Simulation summary

PET-MAD-S 1.6 (machine-learned potential) run on monoclinic Li₂AgAsSeS₃ (space group Cm) finished: unit cell volume (16 atoms) = 345.6 Å³
r²SCAN+rVV10 run on tetragonal NaBeAs₂ (space group P4/nmm) finished: unit cell volume (8 atoms) = 150.6 Å³